Simulation summary

compound, symmetry, theory, Fermi-level spin polarization [%]
NiCu2Rb3F9, "P-3m1, #164", r2SCAN+U, -100
Ni5O4(AsO4)2, C2/m, r2SCAN meta-GGA, -95
V2Ru3Zn, P4/mmm, r2SCAN meta-GGA, 22